Computed values

formula; space group; system; functional; remark; result
glassy silicon aluminum lanthanum oxynitride (Si₀.₅₁Al₀.₃₄La₀.₁₅O₀.₈₉₆N₀.₅₇₃); -; -; r2SCAN+rVV10; a learned potential made the glass; "harmonic heat capacity (500 K) 0.750 J/(g K); harmonic heat capacity (600 K) 0.794 J/(g K)"
tetragonal Y₆In₃O₂; I4/mmm; -; r2SCAN meta-GGA; -; "electron phonon coupling lambda 0.21; three lowest branches share of lambda 30 %; superconducting temperature 0.00 K; superconducting temperature anisotropic 0.00 K; Sommerfeld coefficient with phonon enhancement 13 mJ/(K² mol of formula units); states of both spins at Fermi level 0.41 per eV per atom"
(101̄1) hexagonal YAl₃C₃ surface; P6₃/mmc; terminated by a half layer of Y over AlC; r2SCAN meta-GGA; -; surface energy 2.76 J/m²
Y2Si2Se7; C2/m; -; DSH; -; computed band gap 1.61 eV